Computed values

Calculations on tetragonal KOs₂O₆ in #123 with r²SCAN yield a theoretical density of 7.18 g/cm³, an energy relative to competing phases of 94 meV per atom, a crystal binding energy relative to isolated atoms of 5.03 eV/atom and a total density of states (TDOS) at EF of 0.38 per eV per atom. With r²SCAN, we obtain for trigonal Li₄Mg₂ON₂ in #164 a theoretical density of 2.27 g/cm³, an energy relative to competing phases of 40 meV per atom and a crystal binding energy relative to isolated atoms of 3.60 eV/atom. Calculations on tetragonal KNa₂Cl₇ in #139 with r2SCAN+rVV10 yield a theoretical density of 1.83 g/cm³, an energy relative to competing phases of 91 meV per atom and a crystal binding energy relative to isolated atoms of 2.56 eV/atom. With r²SCAN, we obtain for tetragonal URh₂Sn in #139 a theoretical density of 12.47 g/cm³, an energy relative to competing phases of 107 meV per atom, a crystal binding energy relative to isolated atoms of 5.47 eV/atom and a total density of states (TDOS) at EF of 1.06 per eV per atom. Calculations on tetragonal CuAuBe₂ in #123 with r²SCAN yield a theoretical density of 10.33 g/cm³, an energy relative to competing phases of 55 meV per atom, a crystal binding energy relative to isolated atoms of 3.82 eV/atom and a total density of states (TDOS) at EF of 0.22 per eV per atom. With r²SCAN, we obtain for monoclinic ScCrF₅ in #15 a theoretical density of 3.08 g/cm³, an energy relative to competing phases of 45 meV per atom and a crystal binding energy relative to isolated atoms of 5.27 eV/atom. Calculations on LiRhB in Fddd with r²SCAN yield a theoretical density of 5.57 g/cm³, an energy relative to competing phases of -56 meV per atom, a crystal binding energy relative to isolated atoms of 4.92 eV/atom and a total density of states (TDOS) at EF of 0.10 per eV per atom. Calculations on orthorhombic CdIn₂P₃H₃Se in #36 with r²SCAN yield a theoretical density of 3.94 g/cm³, an energy relative to competing phases of 41 meV per atom and a crystal binding energy relative to isolated atoms of 2.83 eV/atom. Calculations on orthorhombic CdBrCl in #62 with r2SCAN+D4 yield a theoretical density of 4.72 g/cm³ and an energy relative to competing phases of 12 meV per atom. Calculations on rhombohedral Ba₃Gd₂Lu₂O₉ in #146 with r²SCAN yield a theoretical density of 7.51 g/cm³, an energy relative to competing phases of 0 meV per atom and a crystal binding energy relative to isolated atoms of 6.46 eV/atom. Calculations on orthorhombic RbNa₂BO₃ in #59 with r²SCAN yield a theoretical density of 3.32 g/cm³, an energy relative to competing phases of -31 meV per atom and a crystal binding energy relative to isolated atoms of 4.66 eV/atom. In the lab, ZrO2 (monoclinic, P21/c) shows a cohesive energy of 7.562 eV per atom (0 K). In the lab, ZrO2 (phase not stated) shows a density of 5.73 g/cm³ (298 K). With PBE, we obtain for orthorhombic ZrO₂ in #74 a theoretical density of 2.84 g/cm³, an energy relative to competing phases of 141 meV per atom and a crystal binding energy relative to isolated atoms of 7.43 eV/atom. Calculations on MgTiH4 in P4/mmm with r²SCAN yield a theoretical density of 2.64 g/cm³, a crystal binding energy relative to isolated atoms of 2.98 eV/atom and a total density of states (TDOS) at EF of 0.008 per eV per atom. Calculations on KTl3Ca4F12 in Pm with r²SCAN yield a theoretical density of 5.04 g/cm³, an energy relative to competing phases of 26 meV per atom and a crystal binding energy relative to isolated atoms of 4.66 eV/atom. Experimentally, BaTaS3 (P63/mmc) has a density of 5.8 g/cm³ (hexagonal, BaVS3 type). Calculations on BaTaS3 in P63/mmc with r²SCAN yield a theoretical density of 5.82 g/cm³, a crystal binding energy relative to isolated atoms of 5.53 eV/atom and a total density of states (TDOS) at EF of 0.23 per eV per atom. Calculations on Heusler Pd₂TiSn in #225 with r2SCAN+rVV10 yield a theoretical density of 9.64 g/cm³, a crystal binding energy relative to isolated atoms of 4.95 eV/atom and a total density of states (TDOS) at EF of 0.57 per eV per atom. With r2SCAN+U, we obtain for tetragonal Fe₂(PO₄)Cl in #88 a theoretical density of 3.75 g/cm³. When FeO(OH) (goethite, Pnma) is measured, the density is 4.28 g/cm³ (natural mineral, given as specific gravity). Calculations on FeO(OH) in R3m with r2SCAN+U+rVV10 yield a theoretical density of 3.98 g/cm³ and an energy relative to competing phases of 57 meV per atom. Calculations on orthorhombic Rb₂BeP₂ in #36 with r2SCAN+rVV10 yield a theoretical density of 3.22 g/cm³, an energy relative to competing phases of 35 meV per atom and a crystal binding energy relative to isolated atoms of 3.06 eV/atom. With r²SCAN, we obtain for orthorhombic Ca₃Pt₂Cu₂Si₄ in #71 a theoretical density of 6.08 g/cm³, a crystal binding energy relative to isolated atoms of 4.75 eV/atom and a total density of states (TDOS) at EF of 0.43 per eV per atom. With r2SCAN+rVV10, we obtain for trigonal YGaI in #164 a theoretical density of 5.52 g/cm³, an energy relative to competing phases of -72 meV per atom, a crystal binding energy relative to isolated atoms of 4.17 eV/atom and a total density of states (TDOS) at EF of 0.21 per eV per atom. As measured, Hg2SnSe4 (thiogallate (defect chalcopyrite), I-4) has a density of 7.03 g/cm³. With r2SCAN+rVV10, we obtain for Hg2SnSe4 in P-42m a theoretical density of 6.90 g/cm³ and a crystal binding energy relative to isolated atoms of 2.56 eV/atom. Calculations on tetragonal Ca₄Sb₂BrCl in #119 with r²SCAN yield a theoretical density of 3.51 g/cm³. Calculations on monoclinic Mn₂ScO₅(OH) in #8 with r2SCAN+rVV10 yield a theoretical density of 4.52 g/cm³, an energy relative to competing phases of -4 meV per atom and a crystal binding energy relative to isolated atoms of 5.46 eV/atom.